| Compound | Symmetry | experiment | Method | Calculated minimum direct band gap [eV] |
|---|---|---|---|---|
| tetragonal zirconium(IV) silicate | #141 | - | r²SCAN+rVV10 | 5.51 |
| monoclinic Y2ThGeSe3 | #9 | - | HSE06 | 0.79 |
| BiZrF7 | Cmcm | - | HSE06 | 6.58 |
| hexagonal ScGe2Cl6F | #187 | - | HSE06 | 1.80 |
| half-Heusler LiCdAs | F-43m | - | HSE06 | 0.74 |
| tetragonal RbAg2PS4 | #121 | - | HSE06 | 2.77 |
| Bi2O3 | Pnma | Bi2O3 (β, tetragonal, P-421c): band gap = 2.58 eV | HSE06 | 3.87 |
| tetragonal ZnInAlSe4 | #82 | - | HSE06 | 2.55 |
| rhombohedral platinum trifluoride | #148 | - | HSE06 | 2.79 |
| trigonal BiCuS2 | #164 | BiCuS2 (Pnma): band gap = 1.65 eV (approximate value) | HSE06 | 0.99 |
| rhombohedral Rb3Ag3As2 | #166 | - | HSE06 | 1.91 |
| trigonal RbSrBiO3 | #164 | - | r2SCAN | 3.71 |